| Formula | Symmetry | Functional | Result |
|---|---|---|---|
| Yb₂MgSi₂ | P4/mbm | r2SCAN meta-GGA | sizes of spin moments (with spin-orbit coupling, Yb) 0.21 μB |
| Li3Cr2PaSe6 | C2/m | r2SCAN meta-GGA | sizes of spin moments (with spin-orbit coupling, Cr) 3.48 μB; sizes of spin moments (with spin-orbit coupling, Pa) 0.58 μB; net spin moment (with spin-orbit coupling) 7.94 μB per formula unit |
| Rb2LaCeTe4 | P2/m | r2SCAN+rVV10 | sizes of spin moments (with spin-orbit coupling, Ce) 1.04 μB |
| RbGeVI₆ | P312 | r2SCAN+U+rVV10 | sizes of spin moments (with spin-orbit coupling, V) 2.07 μB; net spin moment (with spin-orbit coupling) 2.02 μB per formula unit |